First-principles data

We ran DFT (r2SCAN) on Ti6PdZn (space group Pm-3) and found that its Vzz(Ti) is 4.38 ×10²¹ V/m², its asymmetry parameter of the electric field gradient at Ti is 0.46, its absolute value of eQV_zz/h at the titanium nucleus is 26.2 MHz, its highest nuclear quadrupole resonance frequency of titanium is 5.49 MHz, its Vzz(Pd) is -0.04 ×10²¹ V/m² and its Vzz(Zn) is -0.06 ×10²¹ V/m². We ran DFT (r2SCAN) on Mg3Rh4Ge (space group I4/mmm, tetragonal) and found that its Vzz(Rh) is 1.34 ×10²¹ V/m², its asymmetry parameter of the electric field gradient at Rh is 0.77, its Vzz(Ge) is 0.80 ×10²¹ V/m², its asymmetry parameter of the electric field gradient at Ge is 0.00, its absolute value of eQV_zz/h at the germanium nucleus is 3.80 MHz and its highest nuclear quadrupole resonance frequency of germanium is 0.633 MHz. When Sc3Ir2In4 (space group P-6, hexagonal) is calculated with DFT (r2SCAN), the Vzz(Sc) is 1.95 ×10²¹ V/m², the asymmetry parameter of the electric field gradient at Sc is 0.54, the absolute value of eQV_zz/h at the scandium nucleus is 10.3 MHz and the highest nuclear quadrupole resonance frequency of scandium is 2.15 MHz. When AgUO2(AsO4) (space group P-1, triclinic) is calculated with DFT (r2SCAN), the Vzz(Ag) is -4.74 ×10²¹ V/m², the asymmetry parameter of the electric field gradient at Ag is 0.88, the Vzz(As) is 1.58 ×10²¹ V/m², the asymmetry parameter of the electric field gradient at As is 0.61, the absolute value of eQV_zz/h at the arsenic nucleus is 11.9 MHz and the highest nuclear quadrupole resonance frequency of arsenic is 6.32 MHz. We ran r2SCAN+rVV10 on K2HgHCl5 (space group Cmc2_1, orthorhombic) and found that its Vzz(H) is 1.09 ×10²¹ V/m², its asymmetry parameter of the electric field gradient at H is 0.04, its absolute value of eQV_zz/h at the hydrogen nucleus is 0.076 MHz and its highest nuclear quadrupole resonance frequency of hydrogen is 0.057 MHz. When Ti12CoIn3 (space group P4/mmm, tetragonal) is calculated with DFT (r2SCAN), the Vzz(Co) is 4.19 ×10²¹ V/m², the asymmetry parameter of the electric field gradient at Co is 0.00, the absolute value of eQV_zz/h at the cobalt nucleus is 42.5 MHz and the highest nuclear quadrupole resonance frequency of cobalt is 9.11 MHz. When Sr7CaMnFe7O24 (space group R3m, rhombohedral) is calculated with r2SCAN+U, the Vzz(Ca) is -0.10 ×10²¹ V/m², the asymmetry parameter of the electric field gradient at Ca is 0.00, the absolute value of eQV_zz/h at the calcium nucleus is 0.103 MHz, the highest nuclear quadrupole resonance frequency of calcium is 0.022 MHz, the Vzz(Mn) is -0.10 ×10²¹ V/m² and the asymmetry parameter of the electric field gradient at Mn is 0.00. When C8H11BF4N6O2 (space group P-1, triclinic) is calculated with r2SCAN+rVV10, the Vzz(B) is 0.161 ×10²¹ V/m², the asymmetry parameter of the electric field gradient at B is 0.82, the absolute value of eQV_zz/h at the boron nucleus is 0.158 MHz and the highest nuclear quadrupole resonance frequency of boron is 0.087 MHz. We ran DFT (r2SCAN) on La2Ge2Si (space group C2/m, monoclinic) and found that its Vzz(Si) is -3.54 ×10²¹ V/m² and its asymmetry parameter of the electric field gradient at Si is 0.89. We ran DFT (r2SCAN) on Sc4Ta2In3N3 (space group C2/c, monoclinic) and found that its Vzz(Ta) is 13.0 ×10²¹ V/m², its asymmetry parameter of the electric field gradient at Ta is 0.32, its absolute value of eQV_zz/h at the tantalum nucleus is 993 MHz and its highest nuclear quadrupole resonance frequency of tantalum is 211 MHz. When Mg2CrGa3 (space group Cmcm, orthorhombic) is calculated with DFT (r2SCAN), the Vzz(Mg) is -0.53 ×10²¹ V/m², the asymmetry parameter of the electric field gradient at Mg is 0.78, the absolute value of eQV_zz/h at the magnesium nucleus is 2.56 MHz, the highest nuclear quadrupole resonance frequency of magnesium is 0.700 MHz, the Vzz(Cr) is -1.00 ×10²¹ V/m² and the asymmetry parameter of the electric field gradient at Cr is 0.21. We ran DFT (r2SCAN) on Sc5NbN6 (space group C2/m, monoclinic) and found that its Vzz(Nb) is 0.52 ×10²¹ V/m², its asymmetry parameter of the electric field gradient at Nb is 0.53, its absolute value of eQV_zz/h at the niobium nucleus is 4.00 MHz and its highest nuclear quadrupole resonance frequency of niobium is 0.651 MHz. When Na2CeO3 (space group C2/m) is calculated with DFT (r2SCAN), the Vzz(Ce) is 12.9 ×10²¹ V/m² and the asymmetry parameter of the electric field gradient at Ce is 0.12. When Mg2ZrZn (space group P4mm, tetragonal) is calculated with DFT (r2SCAN), the Vzz(Zr) is 3.48 ×10²¹ V/m², the asymmetry parameter of the electric field gradient at Zr is 0.00, the absolute value of eQV_zz/h at the zirconium nucleus is 14.8 MHz, the highest nuclear quadrupole resonance frequency of zirconium is 4.45 MHz, the Vzz(Zn) is -0.73 ×10²¹ V/m² and the asymmetry parameter of the electric field gradient at Zn is 0.00. We ran DFT (r2SCAN) on Mg4Ag2Zn3 (space group P-3m1) and found that its Vzz(Ag) is -1.75 ×10²¹ V/m² and its asymmetry parameter of the electric field gradient at Ag is 0.02. When C8H4Cl2N2 (space group C2/c) is calculated with r2SCAN+rVV10, the Vzz(N) is -9.83 ×10²¹ V/m², the asymmetry parameter of the electric field gradient at N is 0.30, the absolute value of eQV_zz/h at the nitrogen nucleus is 4.86 MHz, the highest nuclear quadrupole resonance frequency of nitrogen is 4.00 MHz, the Vzz(Cl) is 35.0 ×10²¹ V/m² and the asymmetry parameter of the electric field gradient at Cl is 0.19.